Calculated properties

## orthorhombic TbSnGe (Cmcm)
r2SCAN results
superconducting transition temperature for μ* = 0.10 without 4f moments: 1.3 K
superconducting transition temperature for μ* = 0.16 without 4f moments: 0.36 K

## TaMnNi (Imma)
r2SCAN results
average volume per atom: 13.4 Å³/atom

## rhombohedral ordered Mg0.5Zn0.5O (R-3m), Li replacing Mg, in the growth that favours it most
r²SCAN with HSE06 band edges results
remark: further charges may be stable
E_f(q = +1, EF = E_VBM): 1.59 eV
E_f(q = 0, EF = E_VBM): 1.12 eV
E_f(q = -1, EF = E_VBM): 2.00 eV

## La2CdCu (P4/mmm)
PBEsol results
lowest optical phonon frequency at Γ (imaginary shown as negative): 73.88 cm⁻¹

## Cs2Rb6K4Na2Si4Te3F24 (R-3m)
r2SCAN results
E_f: -2.95 eV per atom

## hexagonal LuInO3 (P63cm)
r2SCAN results
remark: without LO-TO splitting
top zone-centre optical mode: 645 cm⁻¹

## PbTiO3 (C2/m)
r²SCAN+rVV10 results
bulk modulus: 76.9 GPa
experiment: PbTiO3 (tetragonal perovskite, P4mm): bulk modulus = 85.7 GPa (X-ray diffraction)

## monoclinic BaCaAg2AsP (C2/m)
HSE06 results
calculated energy band gap: 0.62 eV

## α-quartz silicon dioxide (P3221), Li–S defect pair (Li_i–S_O)
HSE06 results
remark: the host may rearrange around S_O–Li_i(-1); the host may rearrange around Li_i(-1)
E_bind (positive if bound) for Fermi energy at the conduction band edge: 0.73 eV

## monoclinic lithium beryllium silicate (Pc), electrons as charge carriers
HSE06 with spin–orbit coupling results
S (600 K, doping 1e+18 cm⁻³): -509 uV/K
S (600 K, doping 1e+19 cm⁻³): -313 uV/K
S (600 K, doping 1e+20 cm⁻³): -136 uV/K

## monoclinic calcium tungsten oxide (P2/c)
r2SCAN results
mass per unit volume: 6.27 g cm⁻³
E_coh per atom: 6.41 eV per atom
experiment: CaWO4 (scheelite, I41/a): density = 6.1 g/cm³ (synthetic)

## orthorhombic BaLaIn6 (Pmm2)
r2SCAN results
interband imaginary permittivity ε″ at 3 eV: 15
interband imaginary permittivity ε″ at 5 eV: 4.1

## tetragonal FePt6Ni (P4/mmm)
PBEsol results
average volume per atom: 14.1 Å³/atom

## cubic Lu2OsAg (Fm-3m)
r2SCAN results
real part of the dielectric constant at a wavelength of 633 nm: -4.2
imaginary part of the dielectric constant at a wavelength of 633 nm: 13

## trigonal GdScCCl2 (P3m1)
r²SCAN+rVV10 results
energy above hull (E_hull): 46 meV per atom
E_coh per atom: 5.55 eV per atom
mass per unit volume: 4.69 g cm⁻³

## monoclinic CH3N4NaO2 (P21/c)
r²SCAN+rVV10 results
bulk elastic modulus: 31 GPa

## orthorhombic Cu2CdSnSe2S2 (Fmm2), Li replacing Cd
HSE06 results
(0/1-) level relative to the valence band maximum: 0.05 eV
(0/1-) level's depth below the conduction band minimum: 0.81 eV

## tetragonal Tl2TeCl4Br2 (I4/mmm)
LDA results
average volume per atom: 27.2 Å³/atom

## MgSc2MoO6 (P1)
r²SCAN+U and HSE06 results
frequency of the strongest IR mode: 445 cm⁻¹
highest infrared intensity among the vibrational modes: 1538 km/mol
ΣI_IR: 10543 km/mol
highest infrared-active longitudinal optical mode frequency: 758 cm⁻¹

## tetragonal TiV4Cr (P4/mmm)
r2SCAN results
CIE L*: 78
CIE 1976 a* coordinate: 0.00
CIELAB b*: -1
CIELAB chroma C*: 1

## monoclinic Ti2Zr4B3C (C2)
TM results
average volume per atom: 15.2 Å³/atom

## cubic BiCu3Ni4O12 (Im-3)
r²SCAN+U results
g(EF): 0.18 per eV per atom

## trigonal Sc3Rh4Ga2 (P-3m1)
r2SCAN results
ρλ along the worst axis: 29.0 ×10⁻¹⁶ Ω m²

## tetragonal CmSiO4 (I41/amd)
r2SCAN results
E_f: -2.97 eV per atom

## MnCmGeO5 (P-1)
r²SCAN+U results
electron mass 4° off the c-axis: 1.3 m_0
electron effective mass at 26° from [110]: 5.5 m_0
electron effective mass at 10° from [1−10]: 27 m_0

## tetragonal SrO3 (P-421m)
r2SCAN results
E_f: -1.51 eV per atom

## tetragonal ordered In0.5Al0.5Sb (I-42d), Si replacing Al, in the growth that favours it most
r²SCAN+rVV10 with HSE06 band edges results
remark: further charges may be stable
E_f(q = +1, EF = E_VBM): 0.14 eV
E_f(q = 0, EF = E_VBM): 1.46 eV
E_f(q = -1, EF = E_VBM): 2.76 eV
E_f(q = -2, EF = E_VBM): 4.68 eV
E_f(q = -3, EF = E_VBM): 6.38 eV

## Ni2NbIn (Fm-3m)
r2SCAN results
C11: 225 GPa
C12: 162 GPa
C44: 87.0 GPa

## orthorhombic La3CO2 (Fddd)
r2SCAN results
oxygen 2p occupation number per atom: 4.8
occupied O 2p band center relative to the Fermi level: -4.62 eV

## monoclinic Sc6CO3N2 (C2/m)
r2SCAN results
C44: 138 GPa
C55: 138 GPa
C66: 147 GPa
C15: 1.0 GPa
C25: -1.4 GPa
C35: 0.1 GPa

## YMg4Al2 (Cmmm)
r2SCAN results
average Bader volume per Y atom: 19.2 Å³
average Bader volume per Mg atom: 12.7 Å³
average Bader volume per Al atom: 41.1 Å³

## Zr3RuFe2 (P4/mmm), (101) surface, 9.0 Å film
r2SCAN results
calculated energy band gap: 0.00 eV